Calculated properties

MoRh2Ir [Amm2] | r²SCAN | optical reflectivity R at 450 nm 69 % | optical reflectivity R at 550 nm 66 % | optical reflectivity R at 633 nm 65 % | optical reflectivity R at 650 nm 65 %
Li3IrO4 [P-1] | r2SCAN+D3(BJ)-ATM | calculated maximum bandgap in the neighbourhood of the Fermi energy 0.841 eV | calculated ε(lowest unoccupied) − ε(highest occupied) 0.841 eV
K2LiAlCl6 [Fm-3m] | r²SCAN | n(K 3p) per atom summed over filled states 6.0 | occupied K 3p band center relative to the valence band maximum -11.66 eV | n(Al 3p) per atom summed over filled states 1.6 | n(Cl 3p) per atom summed over filled states 5.6 | occupied Cl 3p band center relative to the valence band maximum -1.60 eV
interface between Pt (001) and ZrSiO4 (100) | r2SCAN+rVV10 with HSE06 band edges | electron Schottky barrier 2.87 eV
BaNb2O4 [Pbcm], vacant barium site, optimal growth conditions for forming the defect | r2SCAN with HSE06 band edges (remark: further charges may be stable) | E_form at the VBM (q = -2) 0.18 eV
spinel ZnGa2O4 [Fd-3m] | r2SCAN0 | incompressibility 214 GPa; vs expt.: bulk modulus 233 GPa (spinel)
CePd2Al3 [P6/mmm] | r²SCAN | interband part of Im ε(ω) at a photon energy of 0.5 eV 61 | interband part of Im ε(ω) at a photon energy of 0.75 eV 29 | interband part of Im ε(ω) at a photon energy of 1 eV 28 | interband part of Im ε(ω) at a photon energy of 1.25 eV 20 | interband part of Im ε(ω) at a photon energy of 1.5 eV 17 | interband part of Im ε(ω) at a photon energy of 2 eV 11
InAlN2 [P3m1], uniaxial strain ∥ [0001]: -0.75% | mBJ | calculated energy band gap 1.6 eV; vs expt.: Al0.5In0.5N (alloy, wurtzite, P63mc): optical gap 2.56 eV (film, sputtered on sapphire, degenerate n-type 10^20-10^21 cm-3, Burstein-Moss shifted)